Simulation summary

Crystal	Symmetry	System	Functional	Result
CaZrV2O8	#119	vacancy on the vanadium sublattice, 2b lattice site, (x, y, z) = (0, 0, 0.5), growth limit where this defect forms most easily	r2SCAN with HSE06 band edges	formation energy at the VBM for charge state +3 1.44 eV; formation energy at the VBM for charge state +2 2.29 eV; formation energy at the VBM for charge state +1 4.07 eV; formation energy at the VBM for charge state 0 6.51 eV; formation energy at the VBM for charge state -1 8.89 eV; formation energy at the VBM for charge state -2 11.40 eV
C-type Y2O3	-	yttrium-site silicon, 24d site (0.28, 0, 0.25), growth conditions most favorable to the defect	r2SCAN with HSE06 band edges	formation energy at the VBM for charge state +1 -1.46 eV